Crystal & Symmetry & Functional & Result \\
\hline
Ac3Al2CrO9 & P-3m1 & r²SCAN with spin–orbit coupling & orbital moments (spins along a, Cr) -0.022 μB \\
MnNiRhPt & Pmmm & r²SCAN with spin–orbit coupling & orbital moments (spins along a, Ni) 0.045 μB \\
SrMoCoP2 & I-4m2 & r²SCAN with spin–orbit coupling & orbital moments (spins along [110], Mo) -0.005 μB; orbital moments (spins along [110], Co) 0.077 μB; orbital moments (spins along [1 −1 0], Mo) 0.005 μB; orbital moments (spins along [1 −1 0], Co) 0.073 μB \\
VMn & Pm-3m & r²SCAN with spin–orbit coupling & orbital moments (spins along a, V) -0.024 μB; orbital moments (spins along a, Mn) 0.006 μB \\
Zr2Ta3Fe & R-3m & r²SCAN with spin–orbit coupling & orbital moments (spins along a, Fe) 0.018 μB \\
Ra2MnNbO6 & I4/mmm & r²SCAN with spin–orbit coupling & orbital moments (spins along c, Mn) -0.025 μB; orbital moments (spins along [1 −1 0], Mn) -0.003 μB \\
LaCoCuGa2 & P4/nmm & r²SCAN with spin–orbit coupling & orbital moments (spins along c, Co) 0.092 μB; orbital moments (spins along c, Cu) 0.000 μB; orbital moments (spins along a, Co) 0.094 μB \\
MnFePtGa & Imm2 & r²SCAN with spin–orbit coupling & orbital moments (spins along a, Pt) 0.016 μB; orbital moments (spins along b, Pt) 0.013 μB \\
HfTiMn2 & P4/mmm & r²SCAN with spin–orbit coupling & orbital moments (spins along c, Mn) -0.021 μB; orbital moments (spins along [110], Ti) -0.019 μB; orbital moments (spins along [110], Mn) -0.023 μB \\
Ca2Cr(PO4)2·2H2O & P-1 & r²SCAN with spin–orbit coupling & orbital moments (spins along [0.42 1 0.45], Cr) -0.033 μB \\
Hf2VAl & P4/mmm & r²SCAN with spin–orbit coupling & orbital moments (spins along a, Hf) -0.020 μB; orbital moments (spins along a, V) -0.086 μB \\
YSc3Fe & Pm-3m & r²SCAN with spin–orbit coupling & orbital moments (spins along a, Y) -0.002 μB; orbital moments (spins along a, Fe) 0.023 μB \\
FeIrAs4 & P2/m & r²SCAN with spin–orbit coupling & orbital moments (spins along b, Ir) 0.006 μB \\
VNi6Rh2 & C2/m & r²SCAN with spin–orbit coupling & orbital moments (spins along b, V) -0.004 μB \\
AuCr2S4 & Fd-3m & r²SCAN with spin–orbit coupling & orbital moments (spins along a, Au) 0.051 μB; orbital moments (spins along a, Cr) -0.023 μB \\
V3WTe7Se & R3m & r²SCAN with spin–orbit coupling & orbital moments (spins along c, Se) 0.001 μB \\
HfCo4Ru & F-43m & r²SCAN with spin–orbit coupling & orbital moments (spins along a, Hf) -0.024 μB; orbital moments (spins along a, Co) 0.093 μB; orbital moments (spins along a, Ru) 0.063 μB \\
WFeAl & I4mm & r²SCAN with spin–orbit coupling & orbital moments (spins along [1 −1 0], Fe) 0.075 μB; orbital moments (spins along c, W) -0.003 μB; orbital moments (spins along c, Fe) 0.068 μB \\
LiMn(HPO4)2 & P21212 & r²SCAN with spin–orbit coupling & orbital moments (spins along b, Mn) -0.025 μB \\
Ti3MnNi2Ga3 & P-62m & r²SCAN with spin–orbit coupling & orbital moments (spins along c, Ni) 0.001 μB \\
Ba2CrO3Cl & P4/nmm & r²SCAN with spin–orbit coupling & orbital moments (spins along c, Cr) -0.027 μB; orbital moments (spins along a, Cr) -0.027 μB \\
Hf3Mn2Fe & P4/mmm & r²SCAN with spin–orbit coupling & orbital moments (spins along c, Mn) -0.035 μB; orbital moments (spins along c, Fe) 0.016 μB; orbital moments (spins along a, Mn) -0.034 μB; orbital moments (spins along a, Fe) 0.004 μB \\
V2WMn & P4/mmm & r²SCAN with spin–orbit coupling & orbital moments (spins along c, V) -0.044 μB; orbital moments (spins along a, V) -0.050 μB \\
MnCoPt2 & P4/mmm & r²SCAN with spin–orbit coupling & orbital moments (spins along [110], Co) 0.056 μB; orbital moments (spins along c, Co) 0.081 μB \\
CoZnSn & Cmcm & r²SCAN with spin–orbit coupling & orbital moments (spins along c, Co) 0.052 μB \\
V2CoNi5 & Pbam & r²SCAN with spin–orbit coupling & orbital moments (spins along b, V) -0.013 μB; orbital moments (spins along a, V) -0.014 μB \\
Sc6Co5Pd & Cmmm & r²SCAN with spin–orbit coupling & orbital moments (spins along b, Pd) 0.014 μB; orbital moments (spins along a, Pd) 0.013 μB \\
Sr2NiRh4As3 & P-4m2 & r²SCAN with spin–orbit coupling & orbital moments (spins along c, Ni) 0.054 μB; orbital moments (spins along a, Ni) 0.076 μB \\
MnRhAs & Pnma & r²SCAN with spin–orbit coupling & orbital moments (spins along a, Rh) 0.013 μB; orbital moments (spins along b, Rh) 0.009 μB \\
Fe6RhPd & Cmmm & r²SCAN with spin–orbit coupling & orbital moments (spins along a, Pd) 0.049 μB \\
CrSnVO6 & P42nm & r²SCAN with spin–orbit coupling & orbital moments (spins along c, Cr) -0.027 μB; orbital moments (spins along c, V) 0.002 μB; orbital moments (spins along a, Cr) -0.027 μB; orbital moments (spins along a, V) -0.003 μB \\
FeRh2Zn & P4/mmm & r²SCAN with spin–orbit coupling & orbital moments (spins along a, Rh) 0.030 μB \\